Simulation summary

Compound & Symmetry & Case & lab value & Theory & Result \\
\hline
TlZnCl3 & Cmcm & - & - & DFT (r2SCAN) & D$_{calc}$ 5.23 g/cm3; formation energy ΔE$_{cp}$ relative to the most competing phases 53 meV/atom; cohesive energy (E$_{coh}$) 2.77 eV atom⁻¹ \\
B-ditantalum pentoxide & C2/c & spin polarization neglected & Ta2O5 (rhombic): density = 8.2 g/cm³ & r²SCAN+U & D$_{calc}$ 8.75 g/cm3 \\